First-principles data

| formula | symmetry | theory | maximum r$_{ij}$^S [pm/V] | highest clamped EO figure of merit n³r [pm/V] | clamped n³r/ε in the optimal direction (ε parallel to the applied field) [pm/V] |
|---|---|---|---|---|---|
| Cu$_2$S$_3$ | Fdd2 | at 0 K, r²SCAN+rVV10 | 4.07 | 92.9 | 10.95 |